[r²SCAN] VNiZn in Pmmn: unsigned quadrupole coupling constant (QCC) of Zn = 1.70 MHz, highest pure quadrupole resonance frequency of zinc = 0.483 MHz
[r²SCAN+rVV10] rhombohedral PaRb4Se8Y3 in No. 166: number of 4p electrons per selenium atom in filled states = 4.8, occupied Se 4p band centre relative to EF = -3.96 eV
[HSE] 10H-CSi in No. 156, substitutional nitrogen impurity at the carbon site (N(C)), site 1a: 0 0 0.68: donor level (1+/0) above Ev = 2.84 eV, donor level (1+/0) below Ec = 0.07 eV; vs observed: CSi (4H, P63mc): defect level below the conduction band 0.054 eV (for N, donor, hexagonal site), defect level below the conduction band 61 meV, or 0.061 eV (for N, 298 K, donor, hexagonal site)
[r²SCAN] Au4In2SnSb in Fmmm: DOS at EF with SOC = 0.39 per eV per atom